Calculated properties

Crystal, Space group, Theory, Result
NaFeF3, R-3, DFT-PBE, "unit cell volume (hexagonal axes, Z = 6) 408.0 Å³"
Zr2PtPd, Amm2, hybrid DFT (HSE06), volume of the unit cell (Z = 2) 151.4 Å³
Na2Li8O5, C2/m, DFT (r2SCAN), cell volume (30 atoms) 281.1 Å³
In2Sc3P5, C2/m, DFT-PBEsol, unit cell volume (20 atoms) 384.6 Å³; volume per atom 19.23 Å³
HfTaNb2C4, P4/mmm, MACE-MPA-0 (machine-learned potential), unit-cell volume 92.94 Å³; number of formula units Z 1
ZnSnO2, P21/m, PET-OMat-S (machine-learned potential), volume of the unit cell (Z = 2) 131.1 Å³
Cs2Ba25Ti2O28, P4mm, r2SCAN+rVV10, volume of the unit cell (Z = 1) 1361 Å³
Zr3ScFe2Pd2, I4mm, DFT-PBEsol, cell volume V (16 atoms) 265.2 Å³
Sn5GeSi3C, Cm, SG4, unit-cell volume 487.7 Å³; number of atoms in the cell 20
Pb3GeO, Pm-3m, DFT-PBEsol, unit cell volume (Z = 1) 119.9 Å³; volume per atom 23.99 Å³
In4N3P, P3m1, DFT (r2SCAN), unit cell volume 142.3 Å³; number of formula units Z 1
CV2, P-3m1, PET-OMAD-S (machine-learned potential), volume of the unit cell (3 atoms) 31.68 Å³
Sc3FeC4, Immm, DFT (r2SCAN), volume of the unit cell 179.4 Å³; number of atoms in the cell 16
HgBrI, Cmc21, MACE-MPA-0+D3(BJ) (machine-learned potential), unit cell volume (12 atoms) 428.5 Å³
NH4K6Na4Tl4Be6AlF30, Cm, r2SCAN+rVV10, unit-cell volume (Z = 2) 1458 Å³
NaCuHgSnS4, I-4, DFT (r2SCAN), volume of the conventional unit cell 381.7 Å³; number of atoms in the cell 16
polar orthorhombic ZrO2, -, MACE-MPA-0 (machine-learned potential), unit cell volume 141.8 Å³; number of atoms in the cell 12
KTlF4, P31, DFT (r2SCAN), cell volume (36 atoms) 574.6 Å³
Ge3Si4C3, Cm, PET-OMAD-S (machine-learned potential), unit cell volume 283.0 Å³; number of formula units Z 2; volume per atom 14.15 Å³
Ge2Sn2Se3Te, Amm2, r2SCAN+rVV10, unit cell volume 414.9 Å³; number of formula units Z 2
Na2SnTeO6, R3, DFT-PBE, unit cell volume (hexagonal axes) 411.0 Å³; number of atoms in the cell 30; volume per atom 13.70 Å³
β1-Cu3Al, Fm-3m, DFT (r2SCAN), unit cell volume (16 atoms) 193.6 Å³; volume per atom 12.10 Å³
SrInZn2Ga, Imm2, DFT (r2SCAN), unit-cell volume (Z = 2) 218.6 Å³
Sc2ZrN3, Immm, DFT (r2SCAN), volume of the unit cell 139.0 Å³; number of formula units Z 2
ZnPt, P-6m2, BLYP, unit cell volume (2 atoms) 32.27 Å³
Cs2CuAuCl6, I4/mmm, MACE-MPA-0 (machine-learned potential), conventional cell volume 610.0 Å³; number of atoms in the cell 20
B1 YN, -, RPBE, conventional cell volume (8 atoms) 120.6 Å³; volume per atom 15.07 Å³
Na2ZrO3, Cmmm, DFT (LDA), conventional cell volume 149.4 Å³; number of formula units Z 2
Sn5Ge11, P3m1, PET-OMat-S (machine-learned potential), unit cell volume 445.3 Å³; number of atoms in the cell 16
Ba3Ga3TaSi2O14, P321, hybrid DFT (HSE06), unit cell volume (Z = 1) 328.9 Å³
YAgBi22Al8O48, P1, r2SCANh, unit cell volume 1214 Å³; number of formula units Z 1
NiCuAs, P4/nmm, DFT (r2SCAN), unit cell volume (6 atoms) 79.56 Å³